{"compound": "rhombohedral Al2O3(0001) on a tetragonal SnO2(100) substrate", "method": "r2SCAN+rVV10", "work of separation [J/m²]": 0.776, "shortest distance across [Å]": 1.87, "interface dipole [eV]": -0.319}
{"compound": "amorphous InGaZnO4", "system": "Tl on In's site", "method": "DFT-HSE06", "remark": "this method failed its lab check; a learned potential made the glass; often metastable", "standard deviation over sites of the transition level above valence band (0/-1) [eV]": 0.28, "standard deviation over sites of the transition level above valence band (-1/-2) [eV]": 0.47, "standard deviation over sites of the transition level above valence band (0/-2) [eV]": 0.38}